{"formula": "Rb2ScSi4O10F", "sg": "P21/m", "xc": "DFT (r2SCAN)", "formation energy [eV/atom]": -3.12}
{"formula": "monoclinic BeZn4Se2Te3", "sg": "Cm", "xc": "hybrid DFT (HSE06)", "lowest optical phonon at the zone centre (negative if imaginary) [cm⁻¹]": 49.22}
{"formula": "tetragonal Al3Zn2Sn", "sg": "P4/mmm", "xc": "PET-MAD-S 1.6 (machine-learned potential)", "elastic constant C44 [GPa]": 9.83, "Poisson's ratio (Hill average)": 0.394, "longitudinal speed of sound in a polycrystal [km/s]": 4.134, "transverse speed of sound in a polycrystal [km/s]": 1.728, "elastic Debye temperature [K]": 224.2}
{"formula": "monoclinic Cs3CaV2O8", "sg": "C2/m", "xc": "hybrid DFT (HSE06)", "sizes of the largest moments within atomic spheres (O) [μB]": 0.25}